Computed values

Within r2SCAN, Ag2MnTi2S6 [P-31m] is found to have a cell volume of 210.3 Å³ and a number of atoms in the cell of 11.
Within PBEsol, Ga3InP4 [No. 160] is found to have a cell volume (hexagonal axes) of 512.7 Å³ and a number of atoms in the cell of 24.
Within r2SCAN, AlInN2 [No. 187] is found to have a cell volume (4 atoms) of 50.36 Å³.
Within HISS, LuNbSi [P4/nmm] is found to have a cell volume of 118.4 Å³, a number of atoms in the cell of 6 and a volume per atom of 19.74 Å³.
RuTiO4 [No. 14] was studied in MACE-MPA-0 (machine-learned potential), where its cell volume (12 atoms) equals 119.9 Å³.
Rh2CoNiAl4 [P4/mmm] was studied in PET-OMat-S (machine-learned potential), where its cell volume equals 102.3 Å³ and its number of formula units Z equals 1.
Within r2SCAN, Hf4BSe3 [No. 160] is found to have a cell volume (hexagonal axes, 24 atoms) of 434.6 Å³ and a volume per atom of 18.11 Å³.
LaAgAsF [P4/nmm] was studied in PBEsol, where its cell volume equals 147.9 Å³ and its number of formula units Z equals 2.
CdPb2SeO6 [No. 225] was studied in BEEF-vdW, where its cell volume (Z = 4) equals 548.7 Å³.
Within rev-vdW-DF2, Bi4STe5 [No. 8] is found to have a cell volume (20 atoms) of 669.5 Å³.
Within PBEsol, AuZr2B2 [No. 65] is found to have a cell volume of 139.1 Å³ and a number of atoms in the cell of 10.
Zr8C2O [No. 12] was studied in r2SCAN, where its cell volume (Z = 2) equals 399.3 Å³.
Al3Mg [No. 65] was studied in PBEsol, where its cell volume equals 140.2 Å³ and its number of atoms in the cell equals 8.
Within HSE06, InVRu2 [No. 225] is found to have a cell volume (Z = 4) of 233.6 Å³.
Ba2Ge2Se5 [No. 62] was studied in r2SCAN, where its cell volume (36 atoms) equals 1091 Å³.
Within PBEsol, Ru2CaSrGe2 [No. 99] is found to have a cell volume (6 atoms) of 128.5 Å³.